DFT results

Nb6FeNi (space group Pm-3) / r2SCAN meta-GGA / elastic stiffness C11: 342 GPa / elastic stiffness C12: 101 GPa / elastic stiffness C44: 59.6 GPa
tetragonal GdCo₂Si₂ (space group I4/mmm) / r2SCAN meta-GGA / elastic stiffness C11: 274 GPa / elastic stiffness C12: 101 GPa / elastic stiffness C13: 95.4 GPa / elastic stiffness C33: 233 GPa / elastic stiffness C44: 125 GPa / elastic stiffness C66: 130 GPa
AgPd2F6 (space group C2/m) / r2SCAN meta-GGA / elastic stiffness C46: 7.7 GPa
BOF (space group Cm) / r2SCAN+rVV10 (remark: elastically unstable) / elastic stiffness C46: -2.2 GPa
tetragonal Hf₃Pd₄Sb₄ (space group I4̄2m) / r2SCAN meta-GGA / elastic stiffness C11: 162 GPa / elastic stiffness C12: 92.6 GPa / elastic stiffness C13: 90.8 GPa / elastic stiffness C33: 163 GPa / elastic stiffness C44: 53.2 GPa / elastic stiffness C66: 60.0 GPa
Mn2Pd8Al (space group C2/m) / r2SCAN meta-GGA / elastic stiffness C44: 80.2 GPa / elastic stiffness C55: 35.0 GPa / elastic stiffness C66: 77.8 GPa / elastic stiffness C15: -23.8 GPa / elastic stiffness C25: -1.2 GPa / elastic stiffness C35: 20.8 GPa
Sr2MnZrSe5 (space group Cmc21) / r2SCAN+rVV10 / elastic stiffness C11: 96.9 GPa / elastic stiffness C12: 26.1 GPa / elastic stiffness C13: 28.5 GPa / elastic stiffness C22: 69.3 GPa / elastic stiffness C23: 31.7 GPa / elastic stiffness C33: 54.2 GPa
orthorhombic CaYCr₂O₈ (space group F222) / r2SCAN+U / elastic stiffness C44: 77.2 GPa / elastic stiffness C55: 42.9 GPa / elastic stiffness C66: 44.2 GPa
orthorhombic ZrNbW (space group Imma) / r2SCAN meta-GGA / elastic stiffness C11: 281 GPa / elastic stiffness C12: 133 GPa / elastic stiffness C13: 149 GPa / elastic stiffness C22: 240 GPa / elastic stiffness C23: 146 GPa / elastic stiffness C33: 252 GPa
RbH2I3O9 (space group P1) / r2SCAN meta-GGA / elastic stiffness C11: 43.1 GPa / elastic stiffness C12: 16.3 GPa / elastic stiffness C13: 13.9 GPa / elastic stiffness C22: 38.7 GPa / elastic stiffness C23: 16.7 GPa / elastic stiffness C33: 38.5 GPa
tetragonal ZrInBi (space group I4/mmm) / r2SCAN+rVV10 / elastic stiffness C11: 88.5 GPa / elastic stiffness C12: 77.7 GPa / elastic stiffness C13: 48.3 GPa / elastic stiffness C33: 145 GPa / elastic stiffness C44: 31.9 GPa / elastic stiffness C66: 56.3 GPa